Mg3HgS4 [P-43m], negative charge carriers (e⁻) by r2SCAN with spin–orbit coupling -> Seebeck coefficient S at T = 300 K and doping concentration 1e+18 cm⁻³ -309 μV K⁻¹, Seebeck coefficient S at T = 300 K and doping concentration 1e+19 cm⁻³ -133 μV K⁻¹, Seebeck coefficient S at T = 300 K and doping concentration 1e+20 cm⁻³ -36 μV K⁻¹
monoclinic HfO2 [P2_1/c], negative charge carriers (e⁻) by HSE06 with spin–orbit coupling -> Seebeck coefficient S at T = 300 K and doping concentration 1e+18 cm⁻³ -561 μV K⁻¹, Seebeck coefficient S at T = 300 K and doping concentration 1e+19 cm⁻³ -364 μV K⁻¹, Seebeck coefficient S at T = 300 K and doping concentration 1e+20 cm⁻³ -180 μV K⁻¹, Seebeck coefficient S at T = 300 K and doping concentration 1e+21 cm⁻³ -61 μV K⁻¹